Formula  Functional  Remark  Valence band offset (BiI3 relative to HfS2) [eV]
HfS2/BiI3 bilayer  r2SCAN+rVV10 with HSE06 band edges  this method failed a lab check: barrier for holes  0.0664